Calculated properties

Formula; Space group; Case; experimental value; Theory; Remark; Result
film of face-centered cubic Pb(111) on cuprite Cu2O(111); -; -; -; r²SCAN+rVV10 with HSE06 band edges; this method failed a lab check: a barrier's change between two metals on one substrate; "n-type Schottky barrier height 0.757 eV; p-type Schottky barrier height 1.20 eV"
La2ZnHfO6; R-3, No. 148; at the lattice parameters of La2ZnPtO6; -; DFT (r2SCAN); -; "mean nearest-neighbor separation 2.106 Å; average Hf-site bond length (6 nearest neighbors) 2.042 Å"
Sc3InN2; P6_3/mmc, No. 194; point defect P_N, P doping level: 6.25%; -; DFT (r2SCAN); -; density of states within about 0.4 eV of the Fermi energy 0.303 states/eV per atom
NbVCu2Si4; P4mm, No. 99; -; -; DFT (r2SCAN); -; "Nb 4d contribution to N(EF) in states per eV per Nb atom 0.42; V 3d contribution to N(EF) in states per eV per V atom 0.59; Cu 3d contribution to N(EF) in states per eV per Cu atom 0.025; Si 3p contribution to N(EF) in states per eV per Si atom 0.036"
C2H7N3O3; Pna2_1, No. 33; -; -; hybrid DFT (HSE06); -; "theoretical minimum direct band gap 4.36 eV; theoretical band gap including spin-orbit coupling 3.96 eV"
C15 HfZn2; Fd-3m; -; -; DFT (r2SCAN); -; "EFG Vzz (Hf) 0.00 ×10²¹ V/m²; EFG Vzz (Zn) 3.46 ×10²¹ V/m²; asymmetry parameter of the electric field gradient at Zn 0.00; Zn NQCC (absolute value) 10.2 MHz; maximum zinc nuclear quadrupole resonance (NQR) frequency 3.06 MHz"
Mg3WN4; I-42m, No. 121; -; -; DFT (PBEsol); -; ΘD (elastic) 493.9 K
Cu(SO4)2; C2/m; -; -; r²SCAN+rVV10; -; largest on-site spin moment (sphere-integrated) 0.36 Bohr magnetons
Co3Ga electrode on HfSiO4; -; -; -; DFT (r2SCAN); "a learned potential made the glass; this method failed a lab check: effective work function on HfO₂"; WF_eff 4.283 eV
La3YMg; C2/m, No. 12; -; -; DFT (r2SCAN); metallic, and in good metals electrons carry most of the heat; "bulk/shear modulus ratio 1.73; longitudinal elastic wave velocity (vl) 3.17 km/s; transverse speed of sound 1.81 km/s; average sound velocity 2.01 km/s; characteristic Debye temperature Θ 184 K; κph,min 0.36 W m-1 K-1"
cassiterite (SnO2); -; uniaxial strain ε = -1% along [001]; -; rigid-ion Morse (force field); -; lowest zone-center optical phonon frequency (negative if imaginary) 170.6 cm^-1
CrHfF6; I4/mmm; -; -; r²SCAN+U; -; ΔE to next VB (same spin) 1.14 eV
LiHTe; Ama2; -; -; r²SCAN+D4; without LO-TO splitting; highest-frequency Γ mode without LO–TO splitting 2085 cm^-1
ottemannite Sn2S3; -; -; -; a model fitted to full electron-phonon transport (PBEsol, on bands fitted to HSE06's); -; optimal orientation-averaged p-type S²σ from a model fitted to full e-ph matrix elements 4.5 μW/(cm K²)
FeAs2O; Pmc2_1, No. 26; -; -; r²SCAN+rVV10; -; electron band mass 0.49 m_0
Ta7Nb2; P-3m1, No. 164; -; -; DFT (r2SCAN); -; "imaginary part of the interband dielectric function at 3 eV 16; imaginary part of the interband dielectric function at 5 eV 17"
Ca3Au4; R-3, No. 148; (10-11) face, terminated by half a layer of Au over Ca, Au and Au; -; DFT (r2SCAN); -; electron work function 3.17 eV
La7Pt2In2; Imm2; -; -; DFT (r2SCAN); -; "lanthanum 5d occupation number per atom 2.1; occupied La 5d band centre relative to EF -1.54 eV; lanthanum 4f occupation number per atom 0.1; occupied La 4f band centre relative to EF -1.57 eV; platinum 5d occupation number per atom 8.8; occupied Pt 5d band centre relative to EF -3.59 eV"
LiInP2Se6; C2, No. 5; -; -; the study of doping limits (r²SCAN+rVV10, against HSE06's band edges); -; "E_CBM − E_pin for n-type doping 0.49 eV; VBM-referenced Fermi energy at the hole-doping limit 0.17 eV"
KPtCl6; C2/c, No. 15; -; -; r²SCAN+rVV10; -; ΔEf -1.02 eV/atom
LiCl; P6_3mc, No. 186; -; LiCl (Fm-3m): density 2.068 g/cm³ (single crystal, 295 K), cohesive energy 164.8 kcal/mol, or 3.573 eV per atom; r²SCAN+rVV10; -; "crystal density 1.75 g/cc; decomposition energy (negative if stable) 19 meV atom⁻¹; cohesive energy of the solid 3.57 eV/atom"
Ba2Cu(OH)6; P21/c; -; -; r²SCAN+U; -; "mean Bader atomic volume of barium 23.3 Å^3; mean Bader atomic volume of copper 10.7 Å^3; mean Bader atomic volume of oxygen 15.4 Å^3; mean Bader atomic volume of hydrogen 2.1 Å^3"
Mg2HgZnSe4; I-42m, No. 121; point defect Li_Zn; -; DD-RSH-CAM; -; "transition level ε(-1/+1) measured from the VBM 0.87 eV; transition level ε(-1/+1) measured down from the CBM 1.89 eV"
Rh5Ge3; Pbam; -; -; DFT (r2SCAN); -; "mean Bader atomic volume of rhodium 15.4 Å^3; mean Bader atomic volume of germanium 12.1 Å^3"
AlSnO(BO3); Pnma, No. 62; -; -; DFT (r2SCAN); -; "EFG Vzz (B) 2.54 ×10²¹ V/m²; asymmetry parameter of the electric field gradient at B 0.14; B NQCC (absolute value) 2.50 MHz; maximum boron nuclear quadrupole resonance (NQR) frequency 1.25 MHz"
K2Cd(SeO3)2; R-3m, No. 166; point defect Cd_K, growth conditions giving the lowest defect formation energy; -; r²SCAN with HSE06 band edges; -; defect formation energy at mid-gap 1.88 eV
bilayer with MgCl2 on top of WSi2N4; -; -; -; HSE06 with r²SCAN's spin-orbit shift; -; "theoretical bandgap of WSi2N4 2.73 eV; theoretical bandgap of MgCl2 7.44 eV"
SiC; Pbam; -; SiC (α, wurtzite, P63mc): electron mass 0.6 m_e; DFT (r2SCAN); -; "conduction-band density of states effective mass 0.85 m_0; DOS effective mass md* for holes 1.13 m_0; minimum energy separation to the next conduction band for states near the CBM 0.94 eV; electron effective mass in the lightest direction 0.31 m_0; electron effective mass in the heaviest direction 1.02 m_0; magnitude of the exchange splitting of the conduction band edge 0.00 eV"
K2Mn3O7; P-1, No. 2; -; -; r²SCAN+U; -; theoretical minimum direct band gap 2.10 eV
Cu2MnTiS4; Fmm2, No. 42; -; -; PBEsol+DMFT; -; "largest long-lived d-shell local moment in the paramagnetic state 4.653 Bohr magnetons; maximum instantaneous local moment of a d shell 4.692 Bohr magnetons"
tetragonal ZnGeAs2(110)/tetragonal CuInSe2(110) heterointerface; -; -; -; hybrid DFT (HSE06); not checked against measurements; "VBO (ZnGeAs2 relative to CuInSe2) 0.29 eV; CBO (ZnGeAs2 relative to CuInSe2) 0.60 eV"
Ti6ON2; P4_2/mnm, No. 136; spin-orbit: if heavy; -; phonons alone in r²SCAN, at 300 K; -; "phonon contribution to the electrical resistivity at 300 K 34.07 uOhm cm; electronic mean free path ℓ at T = 300 K from r²SCAN, with any spin–orbit coupling correction included 5.2 nm"